Calculated properties

r2SCAN+D4 predicts that Lu$_{2}$SiBr$_{2}$ [P$\bar{3}$m1, trigonal] has a total spin moment per formula unit of 0.00 μB.